Calculated properties

With HSE06, we obtain for CsVBr6 (space group F-43m) a cell volume per atom of 40.3 Å3/atom.